{"formula": "Ti(SeO3)2", "sg": "P2_1/c, No. 14", "xc": "HSE06, on the structure from r²SCAN", "electronic permittivity in HSE06": 3.98}
{"formula": "Rb2SiF6", "sg": "Fm-3m, No. 225", "xc": "HSE06, on the structure from r²SCAN+rVV10", "electronic permittivity in HSE06": 1.89}
{"formula": "BaBO2(OH)", "sg": "P2_1/c, No. 14", "xc": "HSE06, on the structure from r²SCAN", "electronic permittivity in HSE06": 2.88}
{"formula": "Li3La7(BO3)8", "sg": "P1", "xc": "HSE06, on the structure from r²SCAN", "electronic permittivity in HSE06": 3.27}
{"formula": "K2Zr(BO3)2", "sg": "R-3m, No. 166", "xc": "HSE06, on the structure from r²SCAN", "electronic permittivity in HSE06": 2.92}
{"formula": "AgC2O2", "sg": "C2/m, No. 12", "xc": "HSE06, on the structure from r²SCAN", "electronic permittivity in HSE06": 3.84}
{"formula": "Na3AlF6", "sg": "P2_1/c, No. 14", "xc": "HSE06, on the structure from r²SCAN+rVV10", "electronic permittivity in HSE06": 1.81}
{"formula": "monoclinic wolframite ScNbO4", "xc": "HSE06, on the structure from r²SCAN+rVV10", "electronic permittivity in HSE06": 4.60}
{"formula": "MgCd(SCN)4", "sg": "I-4, No. 82", "xc": "HSE06, on the structure from r²SCAN", "electronic permittivity in HSE06": 3.01}
{"formula": "LiAuF4", "sg": "C2/m", "xc": "HSE06, on the structure from r²SCAN", "electronic permittivity in HSE06": 2.45}
{"formula": "Au3ScCl6", "sg": "R-3, No. 148", "xc": "HSE06, on the structure from r²SCAN+rVV10", "electronic permittivity in HSE06": 4.35}
{"formula": "Ca(SCN)2", "sg": "P-4m2, No. 115", "xc": "HSE06, on the structure from r²SCAN", "electronic permittivity in HSE06": 3.24}